r2SCAN gives AgBi(CO3)2 in C2/c an energy above hull of 34 meV/atom, a cohesive energy of 4.96 eV/atom, a density of 5.52 g/cm³ and a formation energy with spin-orbit coupling of -1.165 eV/atom.
r2SCAN predicts that orthorhombic LaCoH4 in Cmcm has an energy above hull of 0.0 meV/atom, a cohesive energy of 3.55 eV/atom and a density of 5.83 g/cm³.